Crystal & Space group & Case & Method & Remark & Result \\
\hline
Sr2SbAs2 & P4/mbm & - & r2SCAN+rVV10 & - & electrons per atom (filled shells, Sb 5s) 1.8; band centre from the Fermi level (filled shells, Sb 5s) -8.85 eV; electrons per atom (filled shells, Sb 5p) 3.3; band centre from the Fermi level (filled shells, Sb 5p) -2.58 eV; electrons per atom (filled shells, As 4s) 1.8; band centre from the Fermi level (filled shells, As 4s) -9.96 eV \\
CuGa5Se8 & P-42m, No. 111 & - & r2SCAN & - & mean Bader basin volume (Cu) 15.3 Å³; mean Bader basin volume (Ga) 14.8 Å³; mean Bader basin volume (Se) 30.7 Å³ \\
BiScTaO6 & P4_2nm, No. 102 & - & r2SCAN & - & states at the Fermi level 0.19 per eV per atom \\
BaSc2Pd9 & R-3m, No. 166 & - & r2SCAN & - & interband ε2 (3 eV) 14; interband ε2 (5 eV) 5.4 \\
Pd5Zn2Si & Pbam & - & HSE06 & - & calculated band gap 0.00 eV \\
CaCo2In5 & Immm, No. 71 & - & r2SCAN+SOC & - & orbital moments (spins along [0 1 −0.43], Co) 0.120 μB; orbital moments (spins along a, Co) 0.100 μB \\
P-6m2 WN(0001) on Fd-3m Gd2Sn2O7(110) & - & - & r2SCAN+rVV10 & this method failed a lab check: work of separation & work of separation 1.99 J/m² \\
BaSr2UO6 & Pc, No. 7 & - & HSE06 & - & formation energy -3.21 eV/atom \\
Y2Ag3GeTe6 & C2/m, No. 12 & - & r2SCAN+rVV10 & - & volume 27.7 Å³/atom \\
SrPd (010) & Cmcm, No. 63 & outermost layer Sr, subsurface Pd & r2SCAN & - & work function 2.53 eV \\
LaTi11O20 & P-1, No. 2 & - & r2SCAN+U & - & electron effective mass 24.00 m_e \\
YPtGe & Imm2, No. 44 & - & r2SCAN & - & electrons per atom (filled shells, Ge 4p) 3.0; band centre from the Fermi level (filled shells, Ge 4p) -3.38 eV \\
CsCeF4 & Pnma, No. 62 & - & r2SCAN+U & - & energy above hull 0.0 meV/atom; density 5.43 g/cm³ \\
K4AgBr6 & P4/mnc, No. 128 & - & r2SCAN+rVV10 & - & electrons per atom (filled shells, K 3p) 6.0; band centre from the valence band top (filled shells, K 3p) -12.43 eV; electrons per atom (filled shells, Ag 4d) 9.7; band centre from the valence band top (filled shells, Ag 4d) -3.18 eV; electrons per atom (filled shells, Br 4p) 5.6; band centre from the valence band top (filled shells, Br 4p) -1.63 eV \\
Al4NP2As & Pm, No. 6 & in the Ga4NP2As lattice & PET-MAD-S 1.6 (machine-learned potential) & - & lowest optical phonon at the zone centre (negative if imaginary) 104.4 cm⁻¹ \\
AgZn2AlSe4 & I-42m, No. 121 & - & PBEsol & doubtful & static dielectric constant 10.2 \\
europium(II,III) sulfide & I-43d, No. 220 & - & PBEsol & - & magnetic moment 2.71 μB/atom \\
CaAg2Ga3 & P6/mmm, No. 191 & - & r2SCAN & - & wavelength (dip in reflectance) 550 nm; reflectance (dip in reflectance) 51 % \\
ScPt2Zn3 & P6/mmm & -0.5% biaxial strain in the (0001) plane & HISS & - & density of states within about 0.2 eV of the Fermi level 0.476 states/eV per atom; energy relative to the unstrained cell 0.601 meV/atom; mean in-plane stress, positive in tension -1.159 GPa \\
Rb2P2S6 & Immm, No. 71 & electron transport & HSE06+SOC & - & Seebeck coefficient at 900 K (doping 1e+18 per cm³) -696 μV/K; Seebeck coefficient at 900 K (doping 1e+19 per cm³) -498 μV/K; Seebeck coefficient at 900 K (doping 1e+20 per cm³) -300 μV/K; Seebeck coefficient at 900 K (doping 1e+21 per cm³) -110 μV/K \\
Nb2Cr3Mo & R-3m & - & PBEsol & - & density of states within about 0.4 eV of the Fermi level 1.151 states/eV per atom; highest zone-centre vibration of the computed cell 402.4 cm⁻¹; energy of mixing from NbCr2 and NbMo2 in the Fd-3m structure 23.41 meV/atom \\
Pd3Pt4Cu & C2/m, No. 12 & - & r2SCAN & - & shear modulus 63.7 GPa; Young's modulus 175 GPa; Poisson ratio 0.37; density 16.4 g/cm³; hydrostatic bulk modulus 226 GPa; universal anisotropy index 0.92 \\
Zr2Fe2Ni5 & C2/m, No. 12 & - & r2SCAN & - & resistivity times mean free path along worst axis 24.5 ×10⁻¹⁶ Ω m²; spin polarisation of current 46 % \\
TiTaAuN & P-3m1, No. 164 & - & PBEsol & - & shear modulus 66 GPa; Young's modulus 180 GPa \\
delafossite EuCuO2 & - & - & r2SCAN & - & rms displacement along one axis at 0 K (Eu) 0.034 Å; rms displacement along one axis at 0 K (Cu) 0.051 Å; rms displacement along one axis at 0 K (O) 0.057 Å \\
lanthanum sesquiselenide & Pnma, No. 62 & temperature: 300 K & r2SCAN+rVV10 & - & frequency below which heat is carried in 100 nm grains (50%) 60 cm-1; frequency below which heat is carried in 100 nm grains (90%) 127 cm-1 \\
Ti3Pd2Sn3 & P-62m, No. 189 & - & r2SCAN & - & electrons per atom (filled shells, Sn 5p) 2.9; band centre from the Fermi level (filled shells, Sn 5p) -3.43 eV \\
FePt2Cu & P4/mmm & - & PBEsol & - & resistivity at 300 K 20.0 μΩ cm \\
Cs3As5O9 & P31m, No. 157 & hole-type charge carriers & r2SCAN+SOC & - & highest power factor over relaxation time (300 K) 11 ×10¹⁰ W/(m K² s); highest power factor over relaxation time (600 K) 11 ×10¹⁰ W/(m K² s); highest power factor over relaxation time (900 K) 9.3 ×10¹⁰ W/(m K² s) \\
LaNi2PtB & Imma, No. 74 & - & r2SCAN & - & mean Bader charge (La) 1.60 e; mean Bader charge (Ni) -0.22 e; mean Bader charge (Pt) -1.01 e; mean Bader charge (B) -0.15 e \\
Ce3AgSiS7 & P6_3, No. 173 & - & r2SCAN & - & density 4.79 g/cm³ \\
K3AuSe2 & R-3c & - & r2SCAN+rVV10 and r2SCAN & - & electron Frohlich coupling 2.24; electron polaron binding 44 meV; electron polaron mass 0.70 m_e; hole Frohlich coupling 5.78; mean longitudinal polar phonon 19 meV \\